We ran HSE on monoclinic As7Ge4InRb2 (Cm) and found that its calculated band gap is 0.06 eV.